Simulation summary

LiBePO₄ (space group R3); r2SCAN; volume of the conventional unit cell (hexagonal axes, Z = 18) 1223 Å³
ordered W₀.₅Mo₀.₅N (space group Pmm2); PBEsol; volume of the conventional unit cell 40.08 Å³; number of atoms in the cell 4
Zn₆Se₅S (space group P31m); r2SCAN+D3(BJ); volume of the conventional unit cell 262.0 Å³; number of formula units Z 1
Ba2CaSbBr2Cl (space group P4/mmm); MS1; volume of the conventional unit cell 285.8 Å³; number of formula units Z 1
TaNb₃Ru₄Sb₄ (space group P4̄3m); PET-OMAD-S (machine-learned potential); volume of the conventional unit cell 229.5 Å³; number of formula units Z 1
Sr₆ThO₈ (space group Cmmm); r2SCAN; volume of the conventional unit cell 550.2 Å³; number of formula units Z 2
Pd₇BiAs₂ (space group Fmmm); PBEsol; volume of the conventional unit cell 665.5 Å³; number of formula units Z 4; volume per atom 16.64 Å³
CaY₂Ag₂Al₇ (space group R3̄m); r2SCAN; volume of the conventional unit cell (hexagonal axes) 707.0 Å³; number of formula units Z 3
BeGa₂O₄ (space group Fd3̄m); r2SCAN; volume of the conventional unit cell 501.8 Å³; number of formula units Z 8
CuRuO3F (space group P-1); r2SCAN; volume of the conventional unit cell 137.3 Å³; number of formula units Z 2; volume per atom 11.44 Å³
GaSiAs (space group P2₁2₁2₁); r2SCANh; volume of the conventional unit cell 238.0 Å³; number of formula units Z 4
Ti₅CrMn₆ (space group Immm); r2SCAN; volume of the conventional unit cell (Z = 2) 302.5 Å³
Sr5MgAl2(BO3)6 (space group R-3); r2SCAN; volume of the conventional unit cell (hexagonal axes, Z = 3) 1044 Å³
TiGe₂O₆ (space group C2); PBEsol; volume of the conventional unit cell 272.6 Å³; number of formula units Z 2; volume per atom 15.15 Å³
rutile FeF₂ (space group P4₂/mnm); r2SCAN; volume of the conventional unit cell (Z = 2) 72.04 Å³
SrCF (space group C2/m); SevenNet-0+D3(BJ) (machine-learned potential); volume of the conventional unit cell 214.4 Å³; number of formula units Z 4
Mg₆SnAl (space group P4/mmm); r2SCAN; volume of the conventional unit cell (Z = 1) 171.3 Å³
TiTaN₃ (space group P2₁/c); HSE06; volume of the conventional unit cell 380.0 Å³; number of atoms in the cell 40; volume per atom 9.500 Å³
Ti₂N (space group Fd3̄m); r2SCAN; volume of the conventional unit cell 592.8 Å³; number of formula units Z 16; volume per atom 12.35 Å³
La₃Pd₃Au₂ (space group P6̄2m); r2SCAN; volume of the conventional unit cell 188.7 Å³; number of atoms in the cell 8
BaSrO₂ (space group P4/mmm); r2SCAN+D3(BJ); volume of the conventional unit cell 76.62 Å³; number of formula units Z 1; volume per atom 19.16 Å³
Zr₂Se₃ (space group C2/m); r2SCAN; volume of the conventional unit cell (20 atoms) 465.0 Å³
Ba₃Lu₂O₆ (space group I4/mmm); r2SCAN-L; volume of the conventional unit cell 396.6 Å³; number of formula units Z 2
Ga₂CO (space group R3̄m); BEEF-vdW; volume of the conventional unit cell (hexagonal axes, Z = 6) 276.1 Å³